Computed values

Task: estimate the r2SCAN+D3(BJ)-ATM result for AgYSSe [R-3m].
Answer: calculated E_gap 1.98 eV

Task: estimate the HSE result for VZnNaCl6 [P-31c].
Answer: calculated E_gap 2.83 eV